Simulation summary

trigonal Al2C2Ca in No. 164
functional: r²SCAN's bands and phonons, by Fröhlich's formula
Fröhlich α (electron or hole, whichever is larger) with r2SCAN phonons: 0.8